Simulation summary

Q: What does PBE0 give for Hf_Al-F_O in corundum (aluminum oxide)?
A: The binding energy (positive if they attract) (F_O(+1) + Hf_Al(+1) → F_O–Hf_Al(+2)) is -0.57 eV, the binding energy (positive if they attract) (F_O(+1) + Hf_Al(0) → F_O–Hf_Al(+1)) is 0.22 eV, the binding energy (positive if they attract) (F_O(+1) + Hf_Al(-1) → F_O–Hf_Al(0)) is 1.32 eV, the binding energy (positive if they attract) (F_O(-1) + Hf_Al(0) → F_O–Hf_Al(-1)) is 2.29 eV and the binding energy (positive if they attract) (F_O(-1) + Hf_Al(-1) → F_O–Hf_Al(-2)) is 2.51 eV.

Task: estimate the DFT (r2SCAN) result for Ta_Hf-Ca_Hf in monoclinic hafnia (P2_1/c) (remark: the host may rearrange around Ca_Hf–Ta_Hf(+1); the host may rearrange around Ca_Hf(0)).
Answer: binding energy (positive if they attract) (Ca_Hf(0) + Ta_Hf(+1) → Ca_Hf–Ta_Hf(+1)) 0.12 eV

Q: What does PBE0 give for S_O-N_O in α-quartz silica (remark: the host may rearrange around N_O–S_O(+2))?
A: The binding energy (positive if they attract) (N_O(+1) + S_O(+1) → N_O–S_O(+2)) is 1.64 eV.

Task: estimate the PBE0 result for Ti_Al-S_N in wurtzite aluminum nitride (P6_3mc).
Answer: binding energy (positive if they attract) (S_N(+1) + Ti_Al(+1) → S_N–Ti_Al(+2)) -0.50 eV, binding energy (positive if they attract) (S_N(+1) + Ti_Al(0) → S_N–Ti_Al(+1)) 0.50 eV and binding energy (positive if they attract) (S_N(+1) + Ti_Al(-1) → S_N–Ti_Al(0)) 1.43 eV

Task: estimate the hybrid DFT (HSE06) result for H_i-Mg_Zr in m-zirconium dioxide (remark: the host may rearrange around Mg_Zr–H_i(+1); the host may rearrange around Mg_Zr(+2)).
Answer: binding energy (positive if they attract) (Fermi level at the host's own trapped hole's level) -0.11 eV

Q: What does DFT (r2SCAN) give for W_Hf-Al_Hf in HfZrO4 (HZO) (Pc) (long-range-ordered alloy)?
A: The binding energy (positive if they attract) (Al_Hf(0) + W_Hf(+2) → Al_Hf–W_Hf(+2)) is 0.49 eV, the binding energy (positive if they attract) (Al_Hf(-1) + W_Hf(+2) → Al_Hf–W_Hf(+1)) is 0.73 eV, the binding energy (positive if they attract) (Al_Hf(-1) + W_Hf(+1) → Al_Hf–W_Hf(0)) is 0.45 eV, the binding energy (positive if they attract) (Al_Hf(-1) + W_Hf(0) → Al_Hf–W_Hf(-1)) is 0.05 eV and the binding energy (positive if they attract) (Al_Hf(-1) + W_Hf(-1) → Al_Hf–W_Hf(-2)) is 0.09 eV.